## Ag2CdGeS4 (Pmn21), (010) surface
the study of adsorption in HSE06+D4 (starting from r2SCAN's structures) results
E_ads of CO (HSE06+D4): -0.33 eV